Computed values

Calculations on MgCu2HfTe4 [I-42m] (-2% biaxial strain in the (001) plane) with DFT (r2SCAN) yield a lowest optical phonon at the zone centre (negative if imaginary) of 44.18 cm⁻¹.
With r2SCAN+rVV10, we obtain for triclinic C11H18EuI2N4O3 [P-1, triclinic] an energy above hull of 198 meV/atom, a cohesive energy of 4.48 eV/atom, a density of 2.48 g/cm³ and a formation energy with spin-orbit coupling of -0.376 eV/atom.
Calculations on ScPd6Au2 [P42/mnm] with DFT (r2SCAN) yield a plasma frequency of 4.21 eV, a rms Fermi velocity of 4.71 ×10⁵ m/s, a resistivity times mean free path of 15.7 ×10⁻¹⁶ Ω m², a lowest plasma frequency of 3.68 eV, a highest plasma frequency of 4.46 eV and a resistivity times mean free path along best axis of 14.4 ×10⁻¹⁶ Ω m².
Calculations on monoclinic Ba2BiTaS6 [C2/m, monoclinic] with r2SCAN+rVV10 yield a formation energy of -1.49 eV per atom.
Calculations on a rhombohedral Hf3MoC4(01-12) slab [R-3m, rhombohedral] (top layer a half-occupied layer of C, then a half-occupied layer of Hf, a half-occupied layer of C and HfMo) with DFT (r2SCAN) yield a work function of 4.36 eV.
With PBE0, we obtain for InGa3P3Sb [Pm] (+6.75% shear strain between [010] and [100]) a calculated band gap of 1.11 eV.
With DFT (r2SCAN), we obtain for Ba4MgSi2N6 [Fddd] a r2SCAN gap without the coupling of 1.93 eV.
With DFT (r2SCAN), we obtain for AuF3 [R-3c] an energy above hull of 115 meV/atom, a cohesive energy of 2.55 eV/atom, a density of 6.13 g/cm³ and a formation energy with spin-orbit coupling of -1.069 eV/atom. In experiments on AuF3 (P6122), the formation enthalpy is -363.6 kJ/mol (single crystal, 298 K). In experiments on AuF3 (hexagonal, P6122), the density is 6.75 g/cm³ (298 K).
With DFT (r2SCAN), we obtain for chalcopyrite BeGeN2 a rms displacement along one axis at 298 K (Be) of 0.067 Å, a rms displacement along one axis at 298 K (Ge) of 0.050 Å and a rms displacement along one axis at 298 K (N) of 0.057 Å.
Calculations on Mg8IrBi2 [C2/m] with DFT (r2SCAN) yield a mean Bader basin volume (Mg) of 8.9 Å³, a mean Bader basin volume (Ir) of 67.8 Å³ and a mean Bader basin volume (Bi) of 55.8 Å³.
Calculations on cubic AlP(110) contacted by tetragonal MoO2(101) with r2SCAN+rVV10 with HSE06 band edges (remark: this method failed a lab check: a barrier's change between two metals on one substrate) yield an electron barrier of 1.08 eV and a hole barrier of 1.18 eV.
Calculations on rhombohedral VPbO2 [R-3m, rhombohedral] with BLYP yield a calculated band gap of 0.00 eV.
With SevenNet-l3i5 (machine-learned potential), we obtain for a tetragonal Ti2RuNiSb2(1 1 0) slab [I-42d, tetragonal] (10.6 Å film) a surface energy of 1.24 J/m².
With r2SCAN with spin–orbit coupling, we obtain for mobile holes (h⁺) in cubic Li3Ag2Ge3 [Pn-3m, cubic] (remark: The undoped crystal's own electrons and holes change the coefficient by 10 μV/K or more up to 10²¹ per cm³ at 300 K, up to 10²¹ at 600 K and up to 10²¹ at 900 K, and the second set's often at heavier doping and lower temperature too. Those values, of which some even have their sign reversed, hang on the overlap, and on giving electrons and holes the same relaxation time. r2SCAN can close a real gap. HSE06 gives these bands no gap) a Seebeck coefficient at 900 K (doping 1e+18 per cm³) of -19 μV/K, a Seebeck coefficient at 900 K (doping 1e+19 per cm³) of -18 μV/K, a Seebeck coefficient at 900 K (doping 1e+20 per cm³) of -17 μV/K and a Seebeck coefficient at 900 K (doping 1e+21 per cm³) of 1 μV/K.
With DFT (r2SCAN), we obtain for monoclinic Sr8Pt2In [C2/m, monoclinic] a mean Bader basin volume (Sr) of 27.9 Å³, a mean Bader basin volume (Pt) of 57.8 Å³ and a mean Bader basin volume (In) of 75.3 Å³.
Calculations on orthorhombic Ga3AsBi2 [Cmc2_1, orthorhombic] with DFT (r2SCAN) yield a volume of 28.6 Å³ per atom.
Calculations on the Ca-ended CaZrO3(010)–Ru(0001) interface with r2SCAN+rVV10 with HSE06 band edges yield an electron barrier of 2.11 eV.
Calculations on electrons in the conduction band of tetragonal BaSrNb4O12 [P4/mmm, tetragonal] with r2SCAN with spin–orbit coupling yield a highest power factor over relaxation time (300 K) of 24 ×10¹⁰ W/(m K² s), a highest power factor over relaxation time (600 K) of 64 ×10¹⁰ W/(m K² s) and a highest power factor over relaxation time (900 K) of 100 ×10¹⁰ W/(m K² s).
Calculations on monoclinic K3H2I3 [C2/m, monoclinic] with r2SCAN+rVV10 yield a calculated band gap of 4.83 eV.
Calculations on orthorhombic PdI2Br [Pmmn, orthorhombic] with r2SCAN+rVV10 yield an interband ε2 (0.5 eV) of 24, an interband ε2 (0.75 eV) of 10, an interband ε2 (1 eV) of 20, an interband ε2 (1.25 eV) of 18, an interband ε2 (1.5 eV) of 10 and an interband ε2 (2 eV) of 5.2.
Calculations on the tetragonal TiAl3(001)/cubic Si(100) interface with r2SCAN+rVV10 yield a shortest distance across of 2.56 Å and an interface dipole of -0.48 eV.
Calculations on orthorhombic Ge2ZrTiO8 [Cmm2, orthorhombic] with DFT (PBEsol) (remark: without LO-TO splitting) yield a highest zone-center phonon of 798 cm⁻¹.
With r2SCAN with spin–orbit coupling, we obtain for AgZn2GaO4 [I-42m] (remark: The undoped crystal's own electrons and holes change the coefficient by 10 μV/K or more up to 10¹⁹ per cm³ at 600 K and up to 10²⁰ at 900 K, and the second set's often at heavier doping and lower temperature too. Those values, of which some even have their sign reversed, hang on the gap, and on giving electrons and holes the same relaxation time. r2SCAN usually makes a gap too narrow. HSE06 gives these bands a gap of 1.60 eV) a undoped Seebeck coefficient with scattering by density of states (300 K) of -648 μV/K, a undoped Seebeck coefficient with scattering by density of states (600 K) of -284 μV/K and a undoped Seebeck coefficient with scattering by density of states (900 K) of -178 μV/K.
Calculations on hexagonal ThRhAl [P-62m, hexagonal] with DFT (r2SCAN) yield a reflectance (450 nm) of 49 %, a reflectance (550 nm) of 50 %, a reflectance (633 nm) of 56 % and a reflectance (650 nm) of 57 %.
With r2SCAN+rVV10, we obtain for trigonal CsAgB2Cl8 [P-3, trigonal] a field gradient Vzz (B) of -0.066 ×10²¹ V/m², a field gradient's asymmetry (B) of 0.00, a quadrupole coupling size (B) of 0.064 MHz and a highest NQR line (B) of 0.032 MHz.
With r2SCAN with HSE06 band edges, we obtain for a TaIr/β-Ga2O3(010) Schottky contact (remark: this method failed its lab check) an electron barrier of 0.35 eV and a hole barrier of 3.83 eV.
With DFT (PBEsol), we obtain for orthorhombic HfTaW2Si2 [Fmm2, orthorhombic] a lowest optical phonon at the zone centre (negative if imaginary) of 96.03 cm⁻¹.
Calculations on monoclinic Bi2SnO4 [P2_1, monoclinic] with r2SCAN+rVV10 yield a formation energy of -1.33 eV per atom.
With r2SCAN with HSE06 band edges, we obtain for Cu on the Ag site in triclinic Ag3Cu3P2S8 [P1, triclinic] (site 1a at 0.01 0.47 0.74, in the growth that favours it most) a formation energy with Fermi level at valence band top (charge 0) of -0.02 eV, a formation energy with Fermi level at valence band top (charge -1) of 2.37 eV and a formation energy with Fermi level at valence band top (charge -2) of 4.78 eV.
Calculations on orthorhombic TaNbPt [Fmmm, orthorhombic] with DFT (PBEsol) yield a lowest optical phonon at the zone centre (negative if imaginary) of 83.46 cm⁻¹, an electron-phonon coupling constant λ of 0.480 and an electrons' mean free path at 300 K of 3.324 nm.
With DFT (PBEsol), we obtain for a monoclinic CaAlSiN3(1 0 0) slab [P2_1, monoclinic] (9.8 Å film) a surface energy of 1.58 J/m².
Calculations on Co3CuGa4 [P4/mmm] with DFT (r2SCAN) yield an elastic constant (C11) of 224 GPa, an elastic constant (C12) of 137 GPa, an elastic constant (C13) of 136 GPa, an elastic constant (C33) of 220 GPa, an elastic constant (C44) of 100 GPa and an elastic constant (C66) of 103 GPa.